Computed values

formula, symmetry, method, "volume of the unit cell (hexagonal axes, Z = 3) [Å³]"
K4ZnSb2, "R-3m, #166", PBEsol, 875.1